First-principles data

formula & symmetry & theory & result \\
\hline
BaCdO$_2$ (barium cadmium oxide) & P4/mmm, no. 123 & LDA & unit cell volume (Z = 1) 66.99 Å³; volume per atom 16.75 Å³ \\
ZnRhSi2 & P4/nmm & HSE06 & unit cell volume (Z = 2) 116.0 Å³; volume per atom 14.50 Å³ \\